DFT results

- HfTiC (space group Pmn21): HSE03 unit-cell volume (Z = 2) 88.05 Å³
- orthorhombic Rh5SiGe2 (space group Pmc21): MACE-MPA-0 (machine-learned potential) unit-cell volume (Z = 2) 225.6 Å³
- monoclinic Zn16SnP12 (space group C2/c): DFT (r2SCAN) unit-cell volume (116 atoms) 2202 Å³
- tetragonal BaPt50 (space group I4/m): DFT (r2SCAN) cell volume V (Z = 2) 1595 Å³